When HgNbRh₂ (space group I4/mmm) (-1% (001) biaxial strain) is calculated with BEEF-vdW, the mean atomic volume is 16.4 A^3/atom.
When Cl₈Cu₂NaTe (space group P1̄) is calculated with r²SCAN+rVV10, the conduction-band density-of-states effective mass is 4.0 m₀, the Nc at 300 K is 2e+20 per cm³, the E(next same-spin CB) − E(lowest CB) is 1.70 eV, the energy of the opposite-spin conduction band minimum above the CBM is 1.77 eV, the mh* is 1.5 m₀ and the hole density-of-states effective mass is 1.6 m₀.
When a vacant O site in Bi₆O₁₅P₂Zn (space group C2) (Wyckoff 4c, x = 0.03, y = 0.23, z = 0.16) is calculated with r²SCAN with HSE06 band edges (remark: further charges may be stable), the E_ZPL (hole capture, initial charge 0) is 2.53 eV, the relaxation energy for hole capture in charge state 0 is 1.14 eV, the average phonon energy ⟨ħω⟩ for hole trapping at a defect of charge 0 is 34 meV, the lower-bound Huang-Rhys factor for capture of a hole by the defect with charge 0 is 33.1, the classical nonradiative hole-trapping barrier (defect charge 0 before capture) is 0.42 eV and the PL peak position for radiative hole capture by the 0 charge state is 1.38 eV.
We ran DFT (r2SCAN) on the (100) surface of NiP3 (space group Im-3) (no spin) and found that its surface formation energy is 0.88 J/m².
We ran DFT (r2SCAN) on Ba2Pd2Sn (space group Fdd2) and found that its small-sphere absorption in water over the 400–700 nm range is 23 μm²/μm³ and its small-sphere absorption in water over the 700–1350 nm range is 4.0 μm²/μm³.
We ran r²SCAN+D3(BJ) on Nb₄S₃Se₅ (space group P3m1) (uniaxially strained by +1.2% along [11̄00]) and found that its cell parameter along the c axis is 25.27 angstrom, its ρ_calc is 5.580 g/cm³, its average nearest-neighbor distance ⟨dNN⟩ is 2.535 angstrom, its shortest Se–neighbor distance in the first coordination shell is 2.587 angstrom, its maximum first-shell Se–neighbour separation r_max is 2.619 angstrom and its avg. transverse strain εT is -0.262 %.
We ran DFT (r2SCAN) on F₆HRbRu (space group P1) and found that its net magnetic moment μ is 0.00 μB/atom.
When Ag₄Mg₅Pt (space group P4/mmm) is calculated with DFT (r2SCAN), the B0 is 78 GPa.
We ran PBEsol+DMFT at 600 K with a fixed double counting on Ti2FeRh2Sn2 (space group P-4m2) (double counting: fixed, bands: pbesol, kelvin: 600) and found that its smaller of the magnetic-ion shares of the valence and conduction band edge states in DMFT, taken as 0 when no gap exists or a wide band sets it is 0.00 %.
When AuCaP (space group P6₃/mmc) is calculated with r²SCAN + SOC (remark: The undoped crystal's own electrons and holes change the coefficient by 10 μV/K or more up to 10²⁰ per cm³ at 300 K, up to 10²⁰ at 600 K and up to 10²⁰ at 900 K, and the second set's often at heavier doping and lower temperature too. Those values, of which some even have their sign reversed, hang on the overlap, and on giving electrons and holes the same relaxation time. r2SCAN can close a real gap), the intrinsic electrical conductivity in the a direction divided by the relaxation time at 300 K is 34 ×10¹⁸ per Ω m s, the intrinsic electrical conductivity in the a direction divided by the relaxation time at 600 K is 37 ×10¹⁸ per Ω m s, the intrinsic electrical conductivity in the a direction divided by the relaxation time at 900 K is 42 ×10¹⁸ per Ω m s, the σcc/τ at zero doping and T = 300 K is 3.8 ×10¹⁸ per Ω m s, the σcc/τ at zero doping and T = 600 K is 6.4 ×10¹⁸ per Ω m s and the σcc/τ at zero doping and T = 900 K is 9.4 ×10¹⁸ per Ω m s.
We ran DFT (r2SCAN) on Co₂₃Zr₆ (space group Fm3̄m) (remark: metallic, and in good metals electrons carry most of the heat) and found that its Pugh's ratio B/G is 1.97, its vl is 5.90 km/s, its shear-wave speed cs is 3.25 km/s, its mean sound speed is 3.62 km/s, its T_Debye is 457 K and its minimum lattice thermal conductivity κ_min is 1.2 W/(m K).
We ran SevenNet-0 (machine-learned potential) on CaSrTi2O6 (space group P4/mmm) and found that its mean atomic volume is 12.0 A^3/atom.
We ran DFT (r2SCAN) on geikielite (MgO₃Ti) (space group R3̄) and found that its directionally averaged linear thermal expansion coefficient αL at 1000 K is 10.5 10⁻⁶/K and its directionally averaged linear thermal expansion coefficient αL at 1300 K is 10.7 10⁻⁶/K.
When HSSeV (space group R3m) is calculated with r²SCAN+rVV10, the mean atomic volume is 14.2 A^3/atom.
When YCu4In (space group F-43m) is calculated with PET-OMAD-S (machine-learned potential) (remark: without LO-TO splitting), the highest phonon wavenumber at q = 0 (without LO–TO splitting) is 258 cm^-1.
When scheelite GeO₄Zr is calculated with DFT (r2SCAN), the energy above the convex hull is 0.0 meV per atom, the cohesive energy of the solid is 6.29 eV per atom and the ρ_calc is 6.02 g/cm³.
We ran DFT (r2SCAN) on MnPd₅Si (space group P4/mmm) (remark: metallic, and in good metals electrons carry most of the heat) and found that its Pugh's ratio B/G is 2.65, its vl is 5.08 km/s, its shear-wave speed cs is 2.54 km/s, its mean sound speed is 2.85 km/s, its T_Debye is 344 K and its minimum lattice thermal conductivity κ_min is 0.93 W/(m K).
We ran DFT (r2SCAN) on Bi₂Nb₃S₆ (space group P6₃/mcm) and found that its density of states at the Fermi level with spin-orbit coupling is 0.32 per eV per atom.
When MnRu₅Si₄ (space group P4/mmm) is calculated with hybrid DFT (HSE06) (remark: not the ground state), the electronic DOS in a window of about ±0.2 eV centered on the Fermi energy is 0.227 states/eV per atom and the largest local magnetic moment (spin contribution) is 4.165 μ_B.
When GeIn₂Te₄ (space group R3̄m) (lattice fixed to that of GeBi₂Te₄) is calculated with r²SCAN+rVV10 (remark: without LO-TO splitting), the highest phonon wavenumber at q = 0 (without LO–TO splitting) is 155 cm^-1.
We ran DFT (r2SCAN) on YAgGa6 (space group P4/mmm) and found that its 450 nm reflectance is 65 %, its 550 nm reflectance is 62 %, its 633 nm reflectance is 62 % and its 650 nm reflectance is 62 %.
When Co₆CrGa₅ (space group Cmmm) is calculated with DFT (r2SCAN), the chromium electric field gradient (Vzz) is 0.72 ×10²¹ V/m², the Cr-site field-gradient asymmetry parameter is 0.81, the Cr NQCC (absolute value) is 2.61 MHz and the position of the highest-frequency peak in the chromium NQR spectrum is 1.44 MHz.
We ran DFT (r2SCAN) on Ba6MgAg5 (space group Cmmm) and found that its interband imaginary permittivity ε″ at 0.5 eV is 21, its interband imaginary permittivity ε″ at 0.75 eV is 7.2, its interband imaginary permittivity ε″ at 1 eV is 5.6, its interband imaginary permittivity ε″ at 1.25 eV is 7.7, its interband imaginary permittivity ε″ at 1.5 eV is 7.1 and its interband imaginary permittivity ε″ at 2 eV is 5.4.
When B₄NbTi (space group P6/mmm) is calculated with DFT (r2SCAN), the formation enthalpy is -0.96 eV per atom.
We ran r²SCAN+U on MnO₆SbSr (space group P312) and found that its oxygen 2p occupation number per atom is 5.0 and its DOS-weighted average of E − EF over occupied O 2p states is -2.12 eV.
When NbVP (space group Pnma) is calculated with DFT (r2SCAN), the partial DOS of Nb 4d states at EF per eV and Nb atom is 0.66, the partial DOS of V 3d states at EF per eV and V atom is 0.97 and the partial DOS of P 3p states at EF per eV and P atom is 0.076.
We ran r²SCAN+U on SrFeSi4O10 (space group P4/ncc) and found that its valence band edge splitting ΔEv between spin channels is 0.29 eV and its conduction band edge splitting ΔEc between spin channels is 0.27 eV.
We ran DFT-PBEsol on Cu₃Zn (space group I4/mmm) and found that its basal-plane resistivity scaling figure of merit (ρ0λ) is 6.645 10⁻¹⁶ Ω m² and its ρλ product along [001] is 6.406 10⁻¹⁶ Ω m².
When PtSnTb (space group Pnma) is calculated with DFT (r2SCAN), the tin 5p occupation number per atom is 2.9 and the DOS-weighted average of E − EF over occupied Sn 5p states is -3.12 eV.
We ran r²SCAN+rVV10 with HSE06 band edges on a vacant Cd site in CdSe₂Zn (space group Pmn2₁) (Δμ at the growth limit of lowest defect ΔHf) (remark: further charges may be stable) and found that its formation energy E_f of the defect with charge +2 for a Fermi level at the top of the valence band is 1.66 eV, its formation energy E_f of the defect with charge 0 for a Fermi level at the top of the valence band is 2.17 eV, its formation energy E_f of the defect with charge -1 for a Fermi level at the top of the valence band is 2.30 eV and its formation energy E_f of the defect with charge -2 for a Fermi level at the top of the valence band is 3.15 eV.
We ran DFT (r2SCAN) on InNZr₂ (space group R3m) and found that its electronic DOS in a window of about ±0.2 eV centered on the Fermi energy is 0.425 states/eV per atom and its mean Fermi speed is 4.199 10⁵ m/s.
When O₄PPr (space group P2₁/c) (calculated at 300 K) is calculated with DFT (r2SCAN), the median mean free path Λ of thermal energy carriers is 25 nm, the median speed of heat-carrying phonons is 2.8 km/s and the median heat-carrier lifetime is 7.3 ps.